Computed values

At the DFT-PBE level, V<sub>2</sub>SiS (P-6m2) shows a unit cell volume (Z = 1) of 53.72 Å³ and a volume per atom of 13.43 Å³. According to MS1, Na<sub>2</sub>SnBr<sub>4</sub> (Cmmm) has a cell volume V of 446.5 Å³ and a number of atoms in the cell of 14. At the DFT-PBEsol level, MgHfCu<sub>2</sub>Ga<sub>2</sub> (P-3m1) shows a unit cell volume of 94.14 Å³, a number of atoms in the cell of 6 and a volume per atom of 15.69 Å³. According to vdW-DF3-opt2, Li<sub>2</sub>CdGeS<sub>4</sub> (Pmn2<sub>1</sub>) has a cell volume V (16 atoms) of 337.8 Å³.